ScZr5C6 (C2/m, no. 12) was studied in DFT-r2SCAN, where its average Sc Bader charge equals 1.73 e, its average Zr Bader charge equals 2.00 e and its average C Bader charge equals -1.95 e.
Ti3Os2Ir2Si (Pn-3m, no. 224) was studied in DFT-r2SCAN, where its ΔEf equals -0.70 eV atom⁻¹.
Within r2SCAN+rVV10 and r2SCAN, Ag2Bi2Al2S3Cl8 (P-62c, no. 190) is found to have a wavenumber ν̃ of the most intense IR line of 524 1/cm, an absolute infrared intensity of the most intense band of 1322 km/mol, a sum of infrared (IR) band intensities of 3932 km/mol and a largest ωLO among the polar modes of 564 1/cm.
Within r2SCAN+rVV10, Rb3AcTh2Te6 (C2/m, no. 12) is found to have an average Rb Bader charge of 0.77 e, an average Ac Bader charge of 1.78 e, an average Th Bader charge of 1.92 e and an average Te Bader charge of -1.32 e.
Ni2Ag4Cu3Sn3 (P3m1, no. 156) was studied in DFT-PBEsol, where its ΔEf equals 0.07 eV atom⁻¹.
SrRu2Si2 (Fddd, no. 70) was studied in DFT-r2SCAN (remark: metallic, and in good metals electrons carry most of the heat), where its Pugh's ratio B/G equals 2.45, its longitudinal sound velocity vL equals 5.55 km s⁻¹, its transverse elastic wave velocity vt equals 2.85 km s⁻¹, its average acoustic velocity equals 3.19 km s⁻¹, its ΘD equals 354 K and its amorphous limit of the lattice thermal conductivity equals 0.87 W/m·K.
TiCr2Co9 (R3m, no. 160) was studied in DFT-r2SCAN (remark: metallic, and in good metals electrons carry most of the heat), where its Pugh's ratio B/G equals 1.77, its longitudinal sound velocity vL equals 5.95 km s⁻¹, its transverse elastic wave velocity vt equals 3.38 km s⁻¹, its average acoustic velocity equals 3.75 km s⁻¹, its ΘD equals 500 K and its amorphous limit of the lattice thermal conductivity equals 1.4 W/m·K.
La2TaPt4Si3 (P-4m2, no. 115) (with the lattice vectors of Ca2TaPt4Si3) was studied in PET-OMat-S (machine-learned potential), where its bulk modulus B equals 172 GPa.
Within r2SCAN+rVV10, K2CaUS4 (P2/m, no. 10) is found to have an effective DOS Nv (T = 300 K) of 1.3e+20 cm^-3, a VB1–VB2 splitting in the spin channel of the VBM of 0.39 eV and a separation of the valence-band edges of the two spin channels of 1.66 eV.
Ag3VO4 (Pmn21) was studied in DFT-r2SCAN, where its 4d-projected electron count per Ag site in the occupied bands equals 9.8, its occupied Ag 4d band centre relative to the VBM equals -2.38 eV, its 3d-projected electron count per V site in the occupied bands equals 3.0, its occupied V 3d band centre relative to the VBM equals -4.16 eV, its 2p-projected electron count per O site in the occupied bands equals 4.9 and its occupied O 2p band centre relative to the VBM equals -3.65 eV.
MgZrO3 (R3c, no. 161) was studied in DFT-PBEsol, where its calculated band gap Eg equals 4.79 eV.
Zr2MoRh (P4/mmm, no. 123) was studied in SCAN, where its mean atomic volume equals 17.9 A^3/atom.
Within DFT-r2SCAN, CaRh2Sn2 (P4/nmm, no. 129) is found to have a σ_abs/V for a small spherical nanoparticle in water at λ = 400–700 nm of 28 μm²/μm³ and a σ_abs/V for a small spherical nanoparticle in water at λ = 700–1350 nm of 5.1 μm²/μm³.
CoPt3O8 (R-3m, no. 166) was studied in DFT-HSE06, where its optical dielectric constant equals 7.34, its index of refraction equals 2.71, its birefringence equals 1.298, its below-bandgap Fresnel reflectance equals 0.212 and its electronic polarisability equals 22.1 Å³ per formula unit.
The (001) surface of B19 MoRh (Pmma) (19.1 Å film) was studied in DFT-HSE06 (remark: doubtful: it includes the strain energy of another functional's geometry), where its surface energy σ equals 2.37 J/m^2.
Fe2Co2PtNi (P6mm, no. 183) ((1,1) superlattice) was studied in DFT-PBEsol, where its calculated band gap Eg equals 0.00 eV.
W(110)/YAlO3(001) was studied in r2SCAN+rVV10 (remark: this method failed a lab check: a work of adhesion's change between two substrates), where its separation work equals 1.95 J/m^2, its work of adhesion (capped at twice the metal surface energy) equals 1.95 J/m^2 and its equilibrium contact angle equals 120 deg.
Within HSE06+BSE, LuTaO4 (I41/amd, no. 141) (remark: doubtful) is found to have a binding energy of the lowest zero-momentum exciton of 0.926 eV.
Within DFT-PBEsol, Li5MnPt6 (Immm, no. 71) (remark: not the ground state) is found to have a ΔEf of -0.45 eV atom⁻¹.
Within DD-RSH-CAM, a missing S atom in Cd3TeS2 (Fdd2, no. 43) (at (0, 0, 0.14), Wyckoff 8a) (remark: further charges may be stable) is found to have a (0/2+) charge transition level above the VBM of 1.26 eV and a (0/2+) charge transition level below the CBM of 0.83 eV.
In6Ge2IrO8 (Fm-3m, no. 225) was studied in DFT-r2SCAN, where its stiffness matrix element C11 equals 183 GPa, its stiffness matrix element C12 equals 92.7 GPa and its stiffness matrix element C44 equals 43.2 GPa.
Within DFT-r2SCAN, PrGdZn2As2O2 (P4mm, no. 99) (remark: 4f levels left out) is found to have an energy above the ground-state hull of 2 meV/atom, a ρ of 6.98 g cm⁻³ and a net magnetisation (Pr-4f moments not included) of 0.00 μB per formula unit.
Within DFT-r2SCAN, HfPd3In2 (P4/mmm, no. 123) is found to have a calculated band gap Eg of 0.00 eV.
Within PET-OMat-S (machine-learned potential), ZrCo2Ge3 (I4/mmm, no. 139) ((001) in-plane biaxial strain of -1%) is found to have a mean atomic volume of 15.4 A^3/atom.
LiZnPO4 (I-4) (-1% uniaxial strain along [100]) was studied in DFT-r2SCAN, where its lowest zone-center optical phonon frequency (negative if imaginary) equals 171.2 1/cm, its orientationally averaged electronic relative permittivity εr,∞ equals 2.598 and its directionally averaged long-wavelength refractive index equals 1.612.
Within DFT-r2SCAN, the (110) surface of Sc6Ni2Pd (Immm) (no spin) is found to have an electron work function of 3.39 eV.
NbTe2 (P63/mmc, no. 194) was studied in r2SCAN+rVV10, where its real relative permittivity (n² − k²) at 633 nm equals 14 and its optical dielectric constant (imaginary part, 633 nm) equals 7.4.
Cs3Ag2PuCl8 (C2/m, no. 12) was studied in r2SCAN+rVV10, where its VB1–VB2 splitting in the spin channel of the VBM equals 0.01 eV and its separation of the valence-band edges of the two spin channels equals 1.04 eV.
Within r2SCAN+rVV10 with HSE06 band edges, Sb at the Se position in Mg2P2Se6 (R-3, no. 148) is found to have an unpaired electron count at charge +3 of 0.00, an unpaired electron count at charge +2 of 1, an unpaired electron count at charge 0 of 1 and an unpaired electron count at charge -1 of 0.00.
Within DFT-r2SCAN, Nb2InC MAX phase (P63/mmc) is found to have a highest lattice vibrational frequency of 624 1/cm, a ⟨ωph⟩ of 274 1/cm, a first-moment Debye temperature of 525 K, a widest gap in the phonon density of states of 297 1/cm, an E_ZPE of 50.9 meV/atom and an isochoric specific heat capacity (298 K) of 0.268 J g⁻¹ K⁻¹.
Ba2CmO4 (Pbam, no. 55) was studied in DFT-r2SCAN, where its ΔEf equals -2.95 eV atom⁻¹.
Rb3Pr2PmS6 (C2/m, no. 12) was studied in r2SCAN+rVV10 shifted to the HSE06 gap (remark: 4f levels left out), where its photon energy at which the direct absorption coefficient reaches 1 μm⁻¹ equals 3.56 eV, its calculated optical absorption onset relative to Eg equals 0.43 eV, its photon energy at which the direct absorption coefficient reaches 10 μm⁻¹ equals 3.67 eV, its 589 nm absorption coefficient due to k-conserving transitions equals 0.00 per μm and its ideal solar cell efficiency η (thickness L = 0.5 μm, direct absorption) equals 0.9 %.